First-principles data

With r2SCAN, we obtain for UMnAl2 in Cmcm, #63 a first-neighbor distance r(U–Mn) of 2.01 Å and a first-neighbor distance r(Mn–Al) of 2.60 Å. Calculations on CdVO3Cl in Pnma, #62 (evaluated at temperature T = 300 K) with r2SCAN yield a size of cubic forces relative to harmonic forces in per cent for classical thermal motion of 16, a 4ph percentage of the scattering rate of heat-carrying modes of 17 and a wave-like tunneling share of κ_L in percent of 20. With r2SCAN+U, we obtain for Rb3PbNi2F9 in P-3m1, #164 a separation of the two highest valence bands in the VBM spin channel of 0.64 eV. With r2SCAN+rVV10 with HSE06 band edges, we obtain for F_O in In2MoO4(TeO3)2 in P21/c, #14 (on the 4e position, fractional coordinates 0.08, 0.05, 0.33) a zero-phonon line for hole capture in charge state 0 of 3.10 eV, a reorganisation energy λ for hole capture by a centre of charge 0 of 0.94 eV, an average phonon energy for hole capture in charge state 0 of 68 meV, a Huang–Rhys factor S (lower bound, hole capture, q = 0) of 13.7, a classical barrier ΔE_b for non-radiative hole capture in the 0 charge state of 1.25 eV and a vertical emission energy for radiative hole capture by the 0 state of 2.16 eV. Calculations on Tl4Mn3InF12 in Im-3m, #229 with r2SCAN+U yield a convex hull distance ΔE_hull of 61 meV per atom, a density of 6.90 g/cc and a heat of formation with spin-orbit effects included of -2.417 eV per atom. Calculations on Nd2Te5 in Cmcm, #63 with r2SCAN+rVV10 yield a g(E_F) of 0.16 per eV per atom. With r2SCAN with hybrid band edges, we obtain for GaN with an amorphous Dy2Mg2O5 overlayer (remark: a learned potential made the glass; this method failed a lab check: barrier for electrons; 4f levels left out) a conduction band offset (insulator relative to the semiconductor) of 1.239 eV. Calculations on Ca3Ni4Ge2 in C2/m with r2SCAN yield a C44 of 55.4 GPa, a C55 of 18.2 GPa, a C66 of 26.4 GPa, a C15 of -8.2 GPa, a C25 of 8.5 GPa and a C35 of 8.6 GPa. With DD-RSH-CAM, we obtain for Mg on Sr's site in SrMgB2O5 in P21/c a (2+/+) level relative to the valence band maximum of 1.72 eV, a (2+/+) level's depth below the conduction band minimum of 7.27 eV, a (+/0) level relative to the valence band maximum of 2.45 eV, a (+/0) level's depth below the conduction band minimum of 6.54 eV, a (0/2-) level relative to the valence band maximum of 7.55 eV and a (0/2-) level's depth below the conduction band minimum of 1.44 eV. Calculations on S_O (3-fold site) in beta-zinc molybdate (1 out of 32) with PBEsol (remark: doubtful: the cell isn't fully relaxed) yield a computed max. energy gap near E_F of 1.321 eV and a computed energy gap between occupied and unoccupied states of 1.321 eV. When undoped ZnMoO4 (wolframite, P2/c) is measured, the band gap is 3.22 eV. Calculations on Li2CdGe in F-43m, #216 (start: r²SCAN) with G0W0's levels and their symmetry (from r2SCAN, with HSE06's spin-orbit coupling) yield a G₀W₀ margin of the topological class of 0.20 eV and a signed inversion gap at the G0W0 level (negative when bands are inverted) of 0.20 eV. With r2SCAN+SOC, we obtain for mobile holes (h⁺) in BiRhTeO6 in P-31c, #163 (remark: The undoped crystal's own electrons and holes change the coefficient by 10 μV/K or more up to 10¹⁸ per cm³ at 900 K, and the second set's often at heavier doping and lower temperature too. Those values hang on the gap, and on giving electrons and holes the same relaxation time. r2SCAN usually makes a gap too narrow. HSE06 gives these bands a gap of 2.36 eV) a thermoelectric power at 600 K and a carrier density of 1e+18 cm⁻³ of 729 μV K⁻¹, a thermoelectric power at 600 K and a carrier density of 1e+19 cm⁻³ of 530 μV K⁻¹, a thermoelectric power at 600 K and a carrier density of 1e+20 cm⁻³ of 333 μV K⁻¹ and a thermoelectric power at 600 K and a carrier density of 1e+21 cm⁻³ of 144 μV K⁻¹. With r2SCAN, we obtain for Mo2Ir5Pd in Amm2, #38 a main component V_zz of the EFG tensor at Pd of 1.16 ×10²¹ V/m², an absolute value of the nuclear quadrupole coupling constant of palladium of 18.5 MHz and a highest Pd NQR frequency of 5.53 MHz. With r2SCAN, we obtain for MgP2 in Pna21, #33 a hole effective mass (harmonic mean over directions) of 0.857 m_0. Calculations on B4C (boron carbide) in P1, #1 with r2SCAN yield a 2p-projected local density of states at the Fermi level per eV per boron atom of 0.036 and a 2p-projected local density of states at the Fermi level per eV per carbon atom of 0.24. With HSE06+SOC, we obtain for Bi2TeS5 in Cmcm an intrinsic carrier concentration n_i at T = 300 K of 3.3e+14 per cm³, an intrinsic carrier concentration n_i at T = 600 K of 3.1e+17 per cm³ and an intrinsic carrier concentration n_i at T = 900 K of 4e+18 per cm³.